First-principles data

Crystal	Space group	Method	Cell volume per atom [A^3/atom]
orthorhombic titanium monosilicide	Cmmm	PBE	14.6
rhombohedral ordered CdSnS0.5Se1.5	R3m	LDA	23.1